{"formula": "CsLaIrO6", "sg": "P312", "xc": "GGA-PBE", "cell volume [Å³]": 193.3, "number of formula units Z": 1}
{"formula": "NiFeInO4", "sg": "R3m", "xc": "r2SCAN+U", "cell volume (hexagonal axes) [Å³]": 235.8, "number of atoms in the cell": 21, "volume per atom [Å³]": 11.23}
{"formula": "SrHgSi", "sg": "P6_3/mmc", "xc": "HSE12s", "cell volume (Z = 2) [Å³]": 158.1}
{"formula": "ZrS2", "sg": "P2_1/c", "xc": "r²SCAN", "cell volume (Z = 4) [Å³]": 248.5}
{"formula": "Hf6Tl3C4", "sg": "P-6m2", "xc": "r²SCAN", "cell volume [Å³]": 220.0, "number of formula units Z": 1}
{"formula": "Sr2ZrO3F2", "sg": "P4/nmm", "xc": "GGA-PBEsol", "cell volume (Z = 2) [Å³]": 245.4, "volume per atom [Å³]": 15.34}
{"formula": "Tb3GeSe2", "sg": "Immm", "xc": "r²SCAN", "cell volume [Å³]": 296.6, "number of formula units Z": 2}
{"formula": "Ca4AuN2", "sg": "Cmcm", "xc": "r²SCAN", "cell volume (Z = 4) [Å³]": 566.2}
{"formula": "NiAuPb2", "sg": "P-3m1", "xc": "PET-MAD-S 1.6 (machine-learned potential)", "cell volume [Å³]": 87.45, "number of formula units Z": 1}
{"formula": "ordered TiSb0.5P0.5", "sg": "P6_3/mmc", "xc": "PET-OMAD-S (machine-learned potential)", "cell volume (8 atoms) [Å³]": 139.7}
{"formula": "GaIn4AsSb4", "sg": "Cm", "xc": "MACE-MPA-0 (machine-learned potential)", "cell volume (20 atoms) [Å³]": 669.8, "volume per atom [Å³]": 33.49}
{"formula": "NbCuZn", "sg": "Cmcm", "xc": "r²SCAN", "cell volume [Å³]": 173.3, "number of atoms in the cell": 12}